First-principles data

The (131) surface plane of orthorhombic manganese iron boride MnFeB₃ [Cmcm, #63] was studied in r²SCAN (remark: on (131), next to B, Fe and Mn), where its energy of dissociatively adsorbed N₂ with adjacent fragments, using the r²SCAN functional equals -0.31 eV.